At the r²SCAN level, PrNb6Sn6 in P6/mmm (remark: 4f moments left out) shows a magnetic moment of 0.00 μB/formula unit.

According to r²SCAN, YPt2 in Fd-3m has a net magnetic moment of 0.00 μB per formula unit.